## V3Mo2Ru in P4/mmm
MACE-MPA-0 (machine-learned potential) results
unit cell volume: 85.57 Å³
number of formula units Z: 1
volume per atom: 14.26 Å³

## Sc3Ni2Si4 in C2/m
r²SCAN results
unit cell volume: 278.1 Å³
number of formula units Z: 2

## CrAu2Pd in P4/mmm
HSE12 results
unit cell volume (Z = 1): 65.78 Å³

## Ca3VO4 in I4/mmm
r²SCAN+U results
unit cell volume (Z = 2): 204.0 Å³
volume per atom: 12.75 Å³

## Cu2O in Fd-3m
PET-OMAD-S (machine-learned potential) results
unit cell volume: 582.4 Å³
number of formula units Z: 8

## Cs2KRbTe6 in Cm
HSE06 results
unit cell volume: 882.9 Å³
number of formula units Z: 2

## Ag14AlSi in Amm2
r²SCAN results
unit cell volume: 543.7 Å³
number of atoms in the cell: 32

## Zr2Ti2Ru in R-3m
r²SCAN results
unit cell volume (hexagonal axes): 277.0 Å³
number of atoms in the cell: 15
volume per atom: 18.47 Å³

## antifluorite Li2Se in Fm-3m
PBE results
unit cell volume: 216.8 Å³
number of formula units Z: 4
volume per atom: 18.07 Å³

## Y2Ag2Te3S in Cm
r²SCAN results
unit cell volume: 443.4 Å³
number of formula units Z: 2

## HfZr2PtSe8 in P1
PET-OMat-S+D3(BJ) (machine-learned potential) results
unit cell volume (Z = 2): 559.3 Å³

## Sc6In2N5 in P63/mmc
r²SCAN results
unit cell volume (26 atoms): 368.4 Å³